Computed values

compound	space group	system	theory	remark	result
Mg4CdTe5	P3m1	-	HSE06	-	calculated bandgap energy 2.49 eV
orthorhombic Co₄Hf₃Sc	Pmmm, no. 47	-	r2SCAN	-	avg. Bader vol. (Sc) 10.6 Å³; avg. Bader vol. (Hf) 14.1 Å³; avg. Bader vol. (Co) 18.4 Å³
monoclinic SnCdCu₂Te₃S	Cm, no. 8	In(Cd) center	r2SCAN+rVV10 with HSE06 band edges	-	transition level ε(+/0) measured from the VBM 0.71 eV; transition level ε(+/0) measured down from the CBM 0.02 eV
tetragonal Mg₅TeSe₄	I-4m2, no. 119	temp. 300 K	r2SCAN+rVV10	-	a-axis phonon thermal conductivity κ_ph 14 W/m·K; lattice thermal conductivity along [010] 14 W/m·K; phonon thermal conductivity parallel to c 7.4 W/m·K
tetragonal Cs₂N₃Br	P4/mbm, no. 127	-	revTPSS	doubtful	effective mass of electrons 0.72 mₑ
cubic Rh₃Ir	Pm-3m, no. 221	-	PBEsol+DMFT	-	largest lasting magnetic moment of any d shell in the paramagnetic regime 0.110 Bohr magnetons; maximum equal-time d-shell moment 1.310 Bohr magnetons; effective mass enhancement 1.153
orthorhombic Ag₂PSe₃	P2₁2₁2₁, no. 19	-	r2SCAN	-	elastic constant C44 15.0 GPa; elastic constant C55 10.3 GPa; elastic constant C66 12.8 GPa
cubic GaCrFe₂	F-43m, no. 216	-	r2SCAN	-	λ_dip (reflectance) 490 nm; reflectance at the dip minimum 45 %
monoclinic Mo₄W₂TaTi₂	C2/m, no. 12	-	r2SCAN	-	ε_2^inter(0.5 eV) 76; ε_2^inter(0.75 eV) 49; ε_2^inter(1 eV) 40; ε_2^inter(1.25 eV) 36; ε_2^inter(1.5 eV) 31; ε_2^inter(2 eV) 26
tetragonal GaCd₂CuSe₄	I-4, no. 82	-	r2SCAN	-	lowest optical phonon frequency at Γ (imaginary shown as negative) 48.44 1/cm
monoclinic Sc₄AsPTe₂	P2/m, no. 10	-	r2SCAN	-	perceptual lightness L* 64; CIELAB a* 1; b* 1; CIELAB chroma C* 1
monoclinic Ga₂ZnTeO₆	C2/c, no. 15	-	r2SCAN	-	highest infrared-active longitudinal optical mode frequency 787 1/cm
YScW2N6	C2/c	-	HSE06	-	calculated bandgap energy 2.96 eV
trigonal Ac₂SeTeF₂	P-3m1, no. 164	-	SevenNet-l3i5 (machine-learned potential)	-	lowest optical phonon frequency at Γ (imaginary shown as negative) 49.22 1/cm
triclinic Ga₂In₂Mg₃	P-1, no. 2	-	r2SCAN	metallic, and in good metals electrons carry most of the heat	bulk modulus divided by modulus of rigidity 2.80; longitudinal sound velocity v_L 3.74 km/s; transverse sound velocity 1.84 km/s; v_m 2.07 km/s; Debye characteristic temperature 221 K; minimum lattice thermal conductivity 0.53 W/m·K
tetragonal Ga₄AsP₂Sb	I-4, no. 82	-	SCAN	-	directionally averaged hole effective mass (harmonic mean) 0.179 mₑ
tetragonal GaZr₂ScC	P4/mmm, no. 123	-	r2SCAN	-	DOS at the Fermi level 0.43 per eV per atom
trigonal GaInMgF₆	P312, no. 149	p-type conduction	HSE06 + SOC	-	maximum S²σ/τ at 300 K 9.8 ×10¹⁰ W/(m K² s); maximum S²σ/τ at 600 K 22 ×10¹⁰ W/(m K² s); maximum S²σ/τ at 900 K 28 ×10¹⁰ W/(m K² s)
Au (111) coating on HfGeO₄ (112)	-	-	r2SCAN+rVV10 with HSE06 band edges	-	Φ_Bn 3.40 eV
cubic AlTaCo₂	Fm-3m, no. 225	double counting: fixed, bands: r2scan, kelvin: 600	r2SCAN+DMFT at 600 K with a fixed double counting	-	percentage of magnetic-ion-derived states at the poorer edge of the DMFT gap E_g, reported as 0 if E_g is zero or set by a wide band 0.00 %
tetragonal Al₃ZnAu₄Y₂	P-4m2, no. 115	-	r2SCAN	-	intensity reflection coefficient at 450 nm 40 %; intensity reflection coefficient at 550 nm 51 %; intensity reflection coefficient at 633 nm 69 %; intensity reflection coefficient at 650 nm 70 %
tetragonal Pd₄MgY₃	P4/mmm, no. 123	-	r2SCAN	-	ε_2^inter(3 eV) 5.3; ε_2^inter(5 eV) 6.8
PtSeBr2	P-1	-	r2SCAN + SOC	-	spin-splitting energy ΔE (VB) 0.00 meV; valence-band spin-splitting coefficient α 0.00 eV Å; spin splitting Δ_CB 0.00 meV; spin-splitting strength α in the conduction band 0.00 eV Å
tetragonal GaInCu₂Te₄	I-42m, no. 121	(001)-plane biaxial strain: +1.5%	PET-MAD-S 1.6 (machine-learned potential)	-	lowest optical phonon frequency at Γ (imaginary shown as negative) 52.44 1/cm